First-principles data

* CrMoRuZr [P4mm]: HSE06 formation energy 0.09 eV per atom
* Fe<sub>3</sub>MnN<sub>4</sub> [I-42m], Fe<sub>Mn</sub><sup>0</sup>, 32-atom cell: r2SCAN mean outward shift of the defect site's first shell of neighbours 0.013 Å, largest shift of a host atom 0.019 Å
* Bi<sub>2</sub>SrZn [I4/mmm], (116) face: r²SCAN+rVV10 surface energy 0.66 J/m²
* Br<sub>4</sub>CdNa<sub>2</sub> [Cmmm]: r²SCAN+rVV10 shifted to the HSE06 gap refractive index at 589 nm (along a) 1.82, refractive index at 589 nm (along b) 1.83, refractive index at 589 nm (along c) 1.85
* scheelite zirconium orthogermanate: Boltzmann equation in r²SCAN share of the lattice thermal conductivity that is tunnelling between modes at 300 K by the Boltzmann equation in r2SCAN 2.93 %, ratio of the best direction's lattice thermal conductivity to the worst's at 300 K by the Boltzmann equation in r2SCAN 1.59, lattice thermal conductivity in its worst direction at 300 K by the Boltzmann equation in r2SCAN 9.52 W/(m K), mean width of the phonons, as a share of their frequency, in r2SCAN at 300 K 1.1 %, mean lattice thermal conductivity at 300 K by the Boltzmann equation in r2SCAN 13.27 W/(m K)
* Au<sub>2</sub>Ga<sub>2</sub>LaMg [P-3m1]: r2SCAN resistivity times mean free path along worst axis 23.4 ×10⁻¹⁶ Ω m²
* C<sub>2</sub>GaSnTi<sub>4</sub> [P-6m2]: r2SCAN volume 14.2 Å³ per atom
* F<sub>2</sub>OPt [Pca2<sub>1</sub>], V<sub>O</sub>: HSE06 (remark: further charges may be stable) transition level above valence band (0/-1) 1.32 eV, transition level below conduction band (0/-1) 1.10 eV